Computed values

Calculations on Ag(001) on Ga2O3(11−20) (corundum structure) with r2SCAN+rVV10 yield an interlayer distance at the interface of 1.93 Å. With r2SCAN+rVV10 with HSE06 band edges, we obtain for the TiN(001)–Li2SiO3(100) (lithium metasilicate structure) interface a Schottky barrier Φ_n of 2.12 eV. With HISS, we obtain for MoSi2-type Cr2Al (-1.6% biaxial strain in the (110) plane) a lowest ω_opt(Γ) (< 0 if imaginary) of 265.5 1/cm. Calculations on rhombohedral IrGaSi6 [R-3m, #166] with r²SCAN yield a crystal density of 4.81 g/cm³, a formation energy ΔE_cp relative to the most competing phases of 77 meV/atom, a cohesive energy of 4.89 eV atom⁻¹ and a DOS at the Fermi level of 0.16 per eV per atom. With r2SCAN+rVV10, we obtain for a vertical GeI2/BiITe heterostructure of monolayers an interlayer binding energy of 10.54 meV/Å^2 and a van der Waals gap of 3.723 Å. Calculations on rhombohedral MgGa2HfO6 [R3, #146] with r²SCAN yield a low-frequency dielectric constant of 15.1. Calculations on tetragonal ZrCo4Rh5 [P4/m, #83] with r²SCAN yield a ΔE_f of -0.19 eV atom⁻¹. Calculations on cubic ordered RuGa0.5Al0.5 [Fm-3m, #225] with r²SCAN yield an unscreened Drude plasma frequency ħω_p of 7.27 eV, an energy of the lowest plasmon mode of 2.08 eV, an optical transparency window width ΔE above the plasmon of 0.00 eV, a localised surface plasmon Q factor (−ε_1/ε_2) for 633 nm light of 0.72, a solar absorptance α_s (opaque) of 32 % and a daylight transmittance of a 10 nm film of 60 %. With r²SCAN, we obtain for orthorhombic Cd2BeO3 [Cmc21, #36] a C44 of 55.5 GPa, a C55 of 43.1 GPa and a C66 of 31.8 GPa. With r²SCAN, we obtain for rhombohedral RbCs4AuP2 [R-3m, #166] a lowest ω_opt(Γ) (< 0 if imaginary) of 28.94 1/cm. Calculations on Co9Si [R-3m] with r²SCAN yield a modulus of rigidity of 99 GPa and a Young's modulus of 256 GPa. With r²SCAN, we obtain for Ca6Ir2In [Immm] an energy above the convex hull of 23 meV/atom, a cohesive energy of 3.63 eV atom⁻¹, a crystal density of 4.83 g/cm³ and a formation energy E_f calculated with spin–orbit coupling (SOC) of -0.377 eV atom⁻¹. With HSE, we obtain for monoclinic BiIrF8 [P21/m, #11] a calculated minimum vertical gap between the valence and conduction bands of 2.06 eV. Calculations on hexagonal Ba3CrS5 [P63/mcm, #193] with r²SCAN yield a magnitude of e²qQ/h at the Cr site of 2.33 MHz and a position of the highest-frequency peak in the chromium NQR spectrum of 1.17 MHz. Calculations on trigonal Sc3N2 [P-3m1, #164] with r²SCAN yield a mean atomic volume of 14.1 Å³ per atom. With HSE, we obtain for CsMnRu2O8 [P-1] a calculated minimum vertical gap between the valence and conduction bands of 1.90 eV. With r²SCAN, we obtain for orthorhombic CeCrN2 [Pnma, #62] a bulk modulus of 191 GPa. Calculations on rhombohedral CuInAl4S8 [R3m, #160] with r²SCAN yield a bulk modulus of 92 GPa. With r2SCAN+rVV10 shifted to the HSE06 gap, we obtain for C12H13NO4S [P-1] a long-wavelength refractive index of 1.76, an ε_inf of 3.11, a 589 nm refractive index of 1.81, a Δn(λ → ∞) of 0.323, a 589 nm birefringence of 0.376 and an Abbe number of 24. With r²SCAN, we obtain for Mo4MnSiB2 [I4/mcm] a mean atomic volume of 12.1 Å³ per atom. Calculations on cubic NiRhCuSb [F-43m, #216] with r²SCAN yield a N_3d(E_F) of Ni in states/(eV·Ni atom) of 0.73, a N_4d(E_F) of Rh in states/(eV·Rh atom) of 0.80, a N_3d(E_F) of Cu in states/(eV·Cu atom) of 0.12, a N_5s(E_F) of Sb in states/(eV·Sb atom) of 0.053 and a N_5p(E_F) of Sb in states/(eV·Sb atom) of 0.42. Calculations on tetragonal Sr2SnBiN [P4/mmm, #123] with r2SCAN+rVV10 (remark: metallic, and in good metals electrons carry most of the heat) yield a K/G of 1.65, a speed of longitudinal sound waves of 3.88 km s⁻¹, a transverse sound velocity of 2.25 km s⁻¹, a mean acoustic wave velocity of 2.49 km s⁻¹, a T_D of 251 K and a κ_min of 0.53 W/m-K. With r²SCAN, we obtain for rhombohedral CaPt(BO3)2 [R-3, #148] a density-of-states mass of conduction electrons of 7.8 m₀, a N_C (300 K) of 5.5e+20 cm⁻³, an energy difference between the first and second conduction bands of 0.32 eV, a hole mass of 2.4 m₀, a valence-band density-of-states effective mass of 7.6 m₀ and a valence-band effective DOS at 300 K of 5.2e+20 cm⁻³. With r²SCAN, we obtain for rhombohedral Ag2TiTeO6 [R3, #146] (at 300 K) a cubic anharmonic force as a percentage of the harmonic force at classical thermal displacements of 15, a 4ph percentage of the scattering rate of heat-carrying modes of 14 and a percentage contribution of tunneling to thermal conductivity of 17.